At the HSE06@PBE level, a nanosheet of Tl2O (2L, parallel orientation, Tl eclipsing Tl) shows a theoretical smallest direct gap of 1.120 eV. According to r2SCAN+U, MnNa2P2O7 (space group C2/c, #15) has a net moment of 0.00 μB/atom.